First-principles data

compound; space group; system; theory; remark; result
MnFe₂Al₃; Cmmm, #65; -; PBEsol; -; longest distance from Mn to its first shell of neighbours 2.919 Å
YScNi₂Ga₂; P-3m1, #164; -; r2SCAN; -; "plasma frequency 4.35 eV; rms Fermi velocity 4.42 ×10⁵ m/s; resistivity times mean free path 12.1 ×10⁻¹⁶ Ω m²; lowest plasma frequency 4.30 eV; highest plasma frequency 4.43 eV; resistivity times mean free path along best axis 10.2 ×10⁻¹⁶ Ω m²"
B8 magnesium telluride; -; +1% uniaxial strain along [1-100]; LDA; -; mean electron mass 0.26 electron masses
Pt₆ZnAl; P4/mmm, #123; -; r2SCAN; -; "elastic constant (C11) 323 GPa; elastic constant (C12) 201 GPa; elastic constant (C13) 201 GPa; elastic constant (C33) 323 GPa; elastic constant (C44) 113 GPa; elastic constant (C66) 112 GPa"
LaAu₂InGe; P4/nmm, #129; -; r2SCAN; -; "interband ε2 (0.5 eV) 35; interband ε2 (0.75 eV) 35; interband ε2 (1 eV) 21; interband ε2 (1.25 eV) 15; interband ε2 (1.5 eV) 16; interband ε2 (2 eV) 18"
hexagonal BeO (10-10) deposited on orthorhombic SrCaSn (001); -; -; r2SCAN+rVV10; -; "work of separation 1.03 J/m²; shortest distance across 2.51 Å; interface dipole 0.248 eV"
rock-salt ThP (100) deposited on tetragonal ZrO₂ (001); -; -; r2SCAN+rVV10; this method failed a lab check: work of separation; work of separation 1.11 J/m²
glassy Ge-Se-Te (28 at.% Se and 25 at.% Te, balance Ge); -; -; r2SCAN+rVV10; a learned potential made the glass; "harmonic heat capacity (500 K) 0.279 J/(g K); harmonic heat capacity (600 K) 0.280 J/(g K)"
HgAl₂S₂; R-3m, #166; (0001)-oriented surface; r2SCAN+rVV10; -; "surface semilocal electron affinity 4.45 eV; surface semilocal ionisation energy 5.44 eV"
LaIrSbO₆; P312, #149; -; MACE-MPA-0 (machine-learned potential); -; energy of formation -1.99 eV per atom
monoclinic zirconium oxide; -; Y substituting for Zr paired with Cl substituting for O; PBE0; "the host may rearrange around Cl_O(+3); the host may rearrange around Y_Zr(+1)"; binding energy (positive if they attract) (Cl_O(+3) + Y_Zr(+1) → Cl_O–Y_Zr(+4)) 0.74 eV
MgHg₂Te₃; Cc, #9; -; HSE06; -; energy of formation -0.53 eV per atom
Ba₂Pd₆CuSi; C2/m, #12; -; r2SCAN; -; "unscreened plasma energy of free electrons 3.29 eV; least unscreened plasma energy over polarisations 2.97 eV; sunlight absorbed by an opaque piece 49 %; daylight through a 10 nm film 25 %; width of hyperbolic range 0.00 eV; mean interband ε2 from 800 to 2500 nm 19"
GaPSe4; P21/c; -; r2SCAN+rVV10; -; "electron mass (along b) 0.71 m_e; electron mass (at 14° from a) 0.91 m_e; electron mass (at 14° from the normal to the ab plane) 2.1 m_e"
Pd₂AuSn₂; P-3m1, #164; -; r2SCAN; -; "mean Bader charge (Pd) -0.47 e; mean Bader charge (Au) -0.36 e; mean Bader charge (Sn) 0.65 e"
CuMn₅(PO₄)₆; P1, #1; -; HSE06; -; "sizes of the largest moments within atomic spheres (Mn) 4.26 μB; sizes of the largest moments within atomic spheres (Cu) 1.17 μB"
Tl₃SbO₇; Cmcm, #63; -; r2SCAN; -; states at the Fermi level 0.029 per eV per atom
ordered InSb₀.₁₂₅As₀.₈₇₅; F-43m, #216; -; r2SCAN+rVV10; -; "vibrational free energy (50 K) 25 meV/atom; vibrational free energy (100 K) 19 meV/atom; vibrational free energy (200 K) -5 meV/atom; vibrational free energy (298 K) -40 meV/atom; vibrational free energy (600 K) -192 meV/atom; vibrational free energy (1000 K) -454 meV/atom"
C₁₂H₁₈CdN₂O₆; C2/c, #15; -; r2SCAN+rVV10; -; "electrons per atom (filled shells, N 2p) 3.3; band centre from the valence band top (filled shells, N 2p) -4.59 eV; electrons per atom (filled shells, H 1s) 0.7; band centre from the valence band top (filled shells, H 1s) -4.71 eV; electrons per atom (filled shells, Cd 4d) 10; band centre from the valence band top (filled shells, Cd 4d) -6.20 eV"
Nd2S3; Pnma; -; r2SCAN; -; "mean Bader basin volume (Nd) 18.7 Å³; mean Bader basin volume (S) 27.4 Å³"
Ga₄Sn; C2/m, #12; -; r2SCAN; -; "shear modulus 13.3 GPa; Young's modulus 36.8 GPa; Poisson ratio 0.38; density 6.21 g/cm³; hydrostatic bulk modulus 50.8 GPa; universal anisotropy index 0.33"
YNiP; P63/mmc; -; r2SCAN; -; "field gradient Vzz (P) 0.37 ×10²¹ V/m²; field gradient's asymmetry (P) 0.00"
C5P4; R3c; -; PBEsol+D3(BJ); -; calculated smallest direct gap 1.446 eV
Al (111)/Nb₂O₅ (111) stack; -; -; r2SCAN+rVV10 with HSE06 band edges; -; electron barrier 0.34 eV